Task: estimate the r²SCAN result for USF in P4/nmm, No. 129.
Answer: V/N 18.1 Å³/atom